Compound; Symmetry; Method; Remark; Formation energy referenced to the R-3m phases of Fr4HgP2 and Fr4HgAs2 [meV per atom]
Fr8Hg2As3P; Pm; r2SCAN+D4+SOC; doubtful: it includes the strain energy of another functional's geometry; 0.411